Computed values

When a nitrogen dopant on an oxygen site (N_O) in BaLa₂O₄ in Pnma (4c site at fractional coordinates (0.29, 0.25, 0.82), growth optimized for forming this defect) is calculated with r²SCAN with HSE06 band edges, the ΔHf (EF = E_VBM + Eg/2) is 1.34 eV.

We ran r²SCAN+rVV10 with HSE06 band edges on a fluorine dopant on a tellurium site (F_Te) in AgAlSeTe in I2₁2₁2₁ (at the defect's most favorable μ limit) and found that its ΔHf (EF = E_VBM + Eg/2) is 2.21 eV.

We ran r²SCAN with HSE06 band edges on a fluorine dopant on an oxygen site (F_O) in ordered Mg₀.₁₂₅Zn₀.₈₇₅O in Cm (2a site, fractional coordinates 0.78, 0, 0.67, growth limit where the defect forms most readily) (remark: further charges may be stable) and found that its ΔHf (EF = E_VBM + Eg/2) is -0.27 eV.

When a chlorine self-interstitial (Clᵢ) in Cl₄ErH₂Pr in P6̄m2 (chemical potentials set by the host's decomposition products) is calculated with r²SCAN+rVV10 with HSE06 band edges, the ΔHf (EF = E_VBM + Eg/2) is 3.61 eV.

When an antimony dopant on a germanium site (Sb_Ge) in ordered Ge₀.₃₁₂₅Si₀.₆₈₇₅ in Cm (2a site, fractional coordinates 0.87, 0, 0.06, growth limit where the defect forms most readily) is calculated with r²SCAN with HSE06 band edges, the ΔHf (EF = E_VBM + Eg/2) is 0.72 eV.

When a lithium dopant on a calcium site (Li_Ca) in CaIn₂O₄ in Fd3̄m (at the defect's most favorable μ limit) is calculated with r²SCAN with HSE06 band edges (remark: further charges may be stable), the ΔHf (EF = E_VBM + Eg/2) is 1.20 eV.

When Sb on As's site in Al2SbAs in I-42d (in the growth that favours it most) is calculated with r²SCAN+rVV10 with HSE06 band edges, the ΔHf (EF = E_VBM + Eg/2) is 0.17 eV.

We ran r²SCAN with HSE06 band edges on an indium dopant on a silicon site (In_Si) in FeSi₂ in Cmce (16g (0.13, 0.23, 0.45), in the defect's most favourable growth limit) and found that its ΔHf (EF = E_VBM + Eg/2) is 2.17 eV.

When a titanium vacancy (V_Ti) in BaO₁₁Ti₅ in P2₁/c (Wyckoff 4e, fractional coordinates (0.49, 0.17, 0.07), defect formation energy minimized over allowed chemical potentials) is calculated with r²SCAN with HSE06 band edges, the ΔHf (EF = E_VBM + Eg/2) is 3.33 eV.

We ran r²SCAN with HSE06 band edges on a silicon dopant on a gallium site (Si_Ga) in CdGa₄P₄S in R3m (3a site, fractional coordinates 0, 0, 0.4, growth limit where the defect forms most readily) and found that its ΔHf (EF = E_VBM + Eg/2) is 0.09 eV.

When a chlorine dopant on a sulfur site (Cl_S) in P₂S₆Zn₂ in C2/m (Wyckoff 8j, (x, y, z) = (0.25, 0.33, 0.25), defect E_f minimized over growth conditions) is calculated with r²SCAN+rVV10 with HSE06 band edges, the ΔHf (EF = E_VBM + Eg/2) is 1.18 eV.

When a titanium vacancy (V_Ti) in GeO₄Ti in Cmmm (at the defect's most favorable μ limit) is calculated with r²SCAN with HSE06 band edges, the ΔHf (EF = E_VBM + Eg/2) is 5.95 eV.

When a hydrogen vacancy (V_H) in C₈H₆Cl₂O₄ in Pnma (position 8d, fractional coordinates 0.05, 0.53, 0.73, host decomposition products as chemical reservoirs) is calculated with r²SCAN+rVV10 with HSE06 band edges (remark: further charges may be stable), the ΔHf (EF = E_VBM + Eg/2) is -0.05 eV.

We ran r²SCAN with HSE06 band edges on Na vacancy in NaCuZrS3 in Cmcm (in the growth that favours it most) and found that its ΔHf (EF = E_VBM + Eg/2) is 0.06 eV.

When Mg vacancy in Li4Ca2MgSi2N6 in C2/m (in the growth that favours it most) is calculated with r²SCAN with HSE06 band edges, the ΔHf (EF = E_VBM + Eg/2) is 2.02 eV.

When Bi vacancy in Bi2OS2 in P4/nmm (site 2c at 0.25 0.25 0.63, in the growth that favours it most) is calculated with r²SCAN+rVV10 with HSE06 band edges (remark: further charges may be stable), the ΔHf (EF = E_VBM + Eg/2) is 1.51 eV.

When N on Te's site in Al2TeSe2 in I41md (in the growth that favours it most) is calculated with r²SCAN+rVV10 with HSE06 band edges, the ΔHf (EF = E_VBM + Eg/2) is 3.26 eV.

When a chlorine-on-oxygen antisite defect (Cl_O) in BaClO₂Sb in Cmcm (at the defect's most favorable μ limit) is calculated with r²SCAN with HSE06 band edges, the ΔHf (EF = E_VBM + Eg/2) is 2.37 eV.

When Br on S's site in BaS2 in C2/c (in the growth that favours it most) is calculated with r²SCAN+rVV10 with HSE06 band edges, the ΔHf (EF = E_VBM + Eg/2) is 1.42 eV.

We ran r²SCAN with HSE06 band edges on an oxygen self-interstitial (Oᵢ) in CrVO4-type InO₄P (at the defect's most favorable μ limit) (remark: further charges may be stable) and found that its ΔHf (EF = E_VBM + Eg/2) is 3.56 eV.

When an oxygen vacancy (V_O) in NaO₈PrSe₂ in P1̄ (2i site at (0.44, 0.41, 0.18), in equilibrium with the host's decomposition products) is calculated with r²SCAN with HSE06 band edges (remark: further charges may be stable), the ΔHf (EF = E_VBM + Eg/2) is 0.55 eV.

We ran r²SCAN with HSE06 band edges on an oxygen vacancy (V_O) in Bi₂O₆W in Aea2 (Wyckoff position 8b at (0.23, 0.25, 0.71), most favourable chemical potential limit for the defect) (remark: further charges may be stable; By its imaginary polar vibration the perfect crystal would distort at 0 K, and these numbers are for the undistorted form) and found that its ΔHf (EF = E_VBM + Eg/2) is -0.61 eV.

When a nitrogen dopant on an oxygen site (N_O) in CaClHO in P6₃mc (at the defect's most favorable μ limit) is calculated with r²SCAN with HSE06 band edges, the ΔHf (EF = E_VBM + Eg/2) is 3.64 eV.

We ran r²SCAN with HSE06 band edges on the iron interstitial (Feᵢ) in Si (at the defect's most favorable μ limit) and found that its ΔHf (EF = E_VBM + Eg/2) is 2.37 eV.